Crystal; Space group; Functional; Remark; Result
cubic Co2Al3Si; Pn-3m; r²SCAN; -; "volume of the unit cell 168.9 Å³; number of formula units Z 2"
rhombohedral Na5Ag3F8; R-3m; r²SCAN; -; unit cell volume (hexagonal axes, 48 atoms) 633.6 Å³
cubic Ta; Im-3m; LDA; -; volume of the unit cell (2 atoms) 34.23 Å³
monoclinic Cd4TeSe2S; Cm; Stillinger-Weber (force field); -; unit cell volume (32 atoms) 909.5 Å³
tetragonal LiMgAg3; P4/mmm; r²SCAN; -; unit cell volume (10 atoms) 169.2 Å³
tetragonal MgVGe; P4/nmm; PBEsol; -; "conventional cell volume 98.27 Å³; number of formula units Z 2; volume per atom 16.38 Å³"
rhombohedral Li2Mg12ScAlO16; R-3m; r2SCAN+rVV10; -; unit cell volume (hexagonal axes, Z = 3) 882.2 Å³
orthorhombic Si2Sb3; Cmce; r2SCAN+rVV10; -; "unit cell volume 3353 Å³; number of formula units Z 24"
tetragonal TaV2Fe3; P4/mmm; r²SCAN; -; "unit cell volume 73.72 Å³; number of atoms in the cell 6; volume per atom 12.29 Å³"
orthorhombic Cs2PdI2Cl2; Pmm2; r2SCAN+rVV10; -; "unit cell volume (Z = 1) 292.4 Å³; volume per atom 41.77 Å³"
WSe11F72; P-3; optB86b-vdW; -; "conventional cell volume (84 atoms) 1179 Å³; volume per atom 14.04 Å³"
monoclinic Na2Au2SnPbO4; C2; SevenNet-l3i5 (machine-learned potential); doubtful: it relaxed to a cell whose proportions differ from the given one's by over 8%; unit cell volume (20 atoms) 322.7 Å³
tetragonal LaNi2P2; I4/mmm; r²SCAN; -; "unit cell volume 160.3 Å³; number of atoms in the cell 10"
Ti4Pd3Cu4; Immm; r²SCAN; -; "conventional cell volume 310.9 Å³; number of atoms in the cell 22"
trigonal YGa4AlN6; P3m1; r²SCAN; -; "unit-cell volume (12 atoms) 146.7 Å³; volume per atom 12.22 Å³"
tetragonal BaGa2Sb; P4mm; HISS; -; volume of the conventional unit cell (4 atoms) 120.1 Å³
rhombohedral Ga5Al3P8; R3m; PBEsol; -; conventional cell volume (hexagonal axes, 48 atoms) 971.6 Å³
orthorhombic TaPt; Pmma; optB88-vdW; -; "unit cell volume (Z = 2) 65.84 Å³; volume per atom 16.46 Å³"
rock-salt NaBr; Fm-3m; PET-MAD-S 1.6 (machine-learned potential); -; unit cell volume (8 atoms) 210.7 Å³
rhombohedral BiIn4SnSe8; R3m; r2SCAN+rVV10; -; "unit cell volume (hexagonal axes) 1213 Å³; number of formula units Z 3"
Cu3Pt; Pm-3m; EAM (force field); -; "volume of the unit cell (Z = 1) 47.19 Å³; volume per atom 11.80 Å³"
rhombohedral CdTlSbTe; R3m; LDA; -; "unit-cell volume (hexagonal axes, 12 atoms) 417.7 Å³; volume per atom 34.81 Å³"
orthorhombic Ni2GeSi; Pmc21; PBEsol; -; "volume of the unit cell 99.75 Å³; number of formula units Z 2"
trigonal Cd2AsBr; P3m1; PBE; -; unit cell volume (Z = 1) 133.4 Å³